Task: estimate the r2SCAN shifted to the HSE06 gap result for kyanite-type Al2GeO5.
Answer: lowest photon energy with direct absorption coefficient α_dir ≥ 1 μm⁻¹ 6.17 eV, computed onset energy in excess of the band gap Eg 0.13 eV, lowest photon energy with direct absorption coefficient α_dir ≥ 10 μm⁻¹ 6.88 eV, α at 589 nm (direct transitions only) 0.00 per μm and ideal solar cell efficiency η (thickness L = 0.5 μm, direct absorption) 0.0 %

Q: What does r2SCAN+D3(BJ) give for rhombohedral Na2InRhCl6 [R3] (lattice parameters set to Na2LiRhCl6 values)?
A: The maximum local spin moment is 1.650 μB.

Task: estimate the r2SCAN+rVV10 result for I4/mcm Zr2Si(101) on Pmn21 Te2SO7(010).
Answer: shortest interatomic distance across the interface 2.14 Å and interfacial dipole -2.70 eV

Q: What does r2SCAN give for the tetragonal dichromium boride(101) surface (top layer Cr, then B)?
A: The scalar surface stress ½ Tr f (positive if tensile) is 2.3 N/m.

Q: What does r2SCAN give for tetragonal SrRhAgAs [P4/nmm]?
A: The electric field gradient Vzz at Ag is 11.4 ×10²¹ V/m², the ηQ(Ag) is 0.00, the electric field gradient Vzz at As is -5.33 ×10²¹ V/m², the ηQ(As) is 0.00, the magnitude of the As quadrupole coupling constant is 40.1 MHz and the maximum arsenic nuclear quadrupole resonance (NQR) frequency is 20.0 MHz.

Q: What does r2SCAN with HSE06 band edges give for a Ni-on-Mg substitution in tetragonal Ag2MgGeS4 [I-4] (at the chemical potential limit most favorable to the defect) (remark: further charges may be stable)?
A: The ΔHf (EF = E_VBM + Eg/2) is 0.18 eV.

Q: What does r2SCAN give for orthorhombic NiPd6Ga2 [Fmmm]?
A: The occupation n_3d per Ni atom is 8.7, the band center ε_3d − EF of occupied Ni states is -1.81 eV, the occupation n_4d per Pd atom is 9.3, the band center ε_4d − EF of occupied Pd states is -2.97 eV, the occupation n_4s per Ga atom is 1.1 and the band center ε_4s − EF of occupied Ga states is -7.42 eV.

Task: estimate the r2SCAN+rVV10 shifted to the HSE06 gap result for triclinic C16H10F2O3 [P-1].
Answer: lowest photon energy with direct absorption coefficient α_dir ≥ 1 μm⁻¹ 3.31 eV, computed onset energy in excess of the band gap Eg 0.21 eV, lowest photon energy with direct absorption coefficient α_dir ≥ 10 μm⁻¹ 3.48 eV, α at 589 nm (direct transitions only) 0.00 per μm and ideal solar cell efficiency η (thickness L = 0.5 μm, direct absorption) 2.4 %

Q: What does HSE06 give for a Sb-on-Si substitution in melt-quenched amorphous Na22.22O55.56Si22.22 (remark: this method missed its lab check; a learned potential made the glass; HSE06 spreads holes too much in silica)?
A: The spread (1σ) across sites of the vertical defect level above Ev for charge +1 to 0 is 0.24 eV, the spread (1σ) across sites of the vertical defect level above Ev for charge 0 to -1 is 0.53 eV and the spread (1σ) across sites of the vertical defect level above Ev for charge -1 to 0 is 0.25 eV.

Task: estimate the MS2 result for tetragonal Fe3Ni5 [P4/mmm] (9 GPa).
Answer: net spin moment 1.43 μB per atom

Task: estimate the r2SCAN result for monoclinic MgPd3Ag [C2/c].
Answer: formation energy per atom -0.36 eV atom⁻¹

Q: What does r2SCAN give for triclinic AgZnF5 [P-1]?
A: The electron effective mass mn* (density of states) is 3.9 m0, the effective density of states in the conduction band at 300 K is 1.9e+20 cm^-3, the splitting between the lowest and second-lowest conduction bands is 0.53 eV, the effective hole mass is 3.3 m0, the mh* (DOS) is 5.0 m0 and the VB effective density of states at 300 K is 2.8e+20 cm^-3.

Task: estimate the r2SCAN, for the best-conducting or the mean polarisation result for tetragonal Mn3FeAl4 [P4/mmm] (remark: above a zero of ε1 at 2.17 eV that is too damped to count).
Answer: energy of the first plasmon for the polarisation of highest conductivity or averaged over polarisations 17.53 eV

Task: estimate the r2SCAN+rVV10 with HSE06 band edges result for P63/mmc Ti2AlC(0001) on P4mm PbTiO3(100) (remark: this method failed a lab check: a barrier's change between two metals on one substrate).
Answer: n-SBH 0.13 eV and p-SBH 2.73 eV

Task: estimate the HSE06 result for trigonal RbLiRhF6 [P312].
Answer: computed smallest direct gap 2.27 eV

Task: estimate the r2SCAN result for rhombohedral Sr2Zn7 [R-3m].
Answer: ħω_p 4.17 eV, rms band velocity at the Fermi level 5.79 ×10⁵ m/s, interconnect figure of merit ρλ 17.5 ×10⁻¹⁶ Ω m², minimum plasma frequency 2.93 eV, ωp,max 4.68 eV and product of resistivity and electron mean free path along the most favourable axis 14.5 ×10⁻¹⁶ Ω m²

Task: estimate the r2SCAN result for tetragonal LaRuSi3 [I4mm].
Answer: phonon energy ħω below which 50% of the resistivity ρ(77 K) arises 17 meV

Task: estimate the r2SCAN+rVV10 result for orthorhombic SrLa4P5 [Immm].
Answer: electric field gradient Vzz at Sr -2.71 ×10²¹ V/m², ηQ(Sr) 0.67, magnitude of the Sr quadrupole coupling constant 20.0 MHz and maximum strontium nuclear quadrupole resonance (NQR) frequency 3.21 MHz

Q: What does r2SCAN give for rhombohedral TiTa(PO4)3 [R3c]?
A: The shortest P–O distance is 1.51 Å, the shortest Ti–O distance is 1.91 Å and the shortest Ta–O distance is 1.94 Å.

Task: estimate the r2SCAN with HSE06 band edges result for Li on Mg's site in Na2MgSi5O12 [P2/c] (in the growth that favours it most).
Answer: formation energy at the VBM for charge state 0 1.36 eV and formation energy at the VBM for charge state -1 3.56 eV

Task: estimate the HSE06 result for orthorhombic K3TaO4 [Fmm2].
Answer: computed smallest direct gap 5.48 eV, computed band gap in the presence of spin-orbit coupling 5.36 eV, ρ_calc 3.86 g cm⁻³ and formation energy with respect to competing phases 38 meV per atom

Q: What does r2SCAN give for orthorhombic Zr3Sn [Cmcm]?
A: The formation energy per atom is -0.40 eV atom⁻¹.

Task: estimate the r2SCAN result for hexagonal Y2Rh3Zn [P63/mmc].
Answer: computed band gap Eg 0.00 eV

Q: What does r2SCAN give for monoclinic Co2Ni5Cu2 [C2/m]?
A: The average Bader volume per Co atom is 10.4 Å3, the average Bader volume per Ni atom is 10.9 Å3 and the average Bader volume per Cu atom is 10.8 Å3.

Q: What does r2SCAN + SOC give for hole transport in triclinic SrY2Si3O10 [P-1] (remark: The holes are so heavy that they may hop rather than move in bands, which the calculation assumes)?
A: The thermoelectric power at 600 K and a carrier density of 1e+18 cm⁻³ is 779 μV/K, the thermoelectric power at 600 K and a carrier density of 1e+19 cm⁻³ is 580 μV/K, the thermoelectric power at 600 K and a carrier density of 1e+20 cm⁻³ is 382 μV/K and the thermoelectric power at 600 K and a carrier density of 1e+21 cm⁻³ is 186 μV/K.

Q: What does HSE06 give for a (001) film of Ir2O2F3 (about 11 Å thick (on the ordered crystal's own axes), with Cl for the outermost F)?
A: The net spin moment is 0.14 μB per atom.

Q: What does r2SCAN give for rhombohedral CsTl2InCl6 [R3] (lattice parameters set to CsK2InCl6 values)?
A: The lowest q = 0 optical phonon frequency ν_opt (minus sign if imaginary) is 28.20 cm^-1.

Task: estimate the HSE06 result for rhombohedral NaCrSeS [R3m].
Answer: computed band gap Eg 1.83 eV

Q: What does r2SCAN give for orthorhombic Ca3AuGa2 [Cmmm]?
A: The average QTAIM charge of Ca is 1.33 e, the average QTAIM charge of Au is -1.57 e and the average QTAIM charge of Ga is -1.22 e.

Task: estimate the r2SCAN+D4 result for rhombohedral La4Rh2Br3 [R-3m].
Answer: net spin moment 0.00 μB per atom

Q: What does r2SCANh give for monoclinic Sr2CdGe3(PO4)6 [C2/c]?
A: The formation energy per atom is -2.42 eV atom⁻¹.

Task: estimate the HSE06 result for LaCu2Zn2 [I4/mmm] (+3% biaxial strain in the (110) plane) (remark: without LO-TO splitting).
Answer: top zone-centre optical mode 165 cm^-1